DFT results

crystal; space group; method; direct absorption coefficient at 589 nm [per μm]; ideal solar cell efficiency for a 0.5 μm thick absorber with direct absorption only [%]
Ca3AsCl3; Pm-3m; r²SCAN+rVV10 shifted to the HSE06 gap; 0.00; 8.2
U3PbCs4S12; Im-3m; r²SCAN+rVV10 shifted to the HSE06 gap; 31; 32.8
ZnAl2Te4; Fd-3m; r²SCAN shifted to the HSE06 gap + SOC; 3.5; 19.1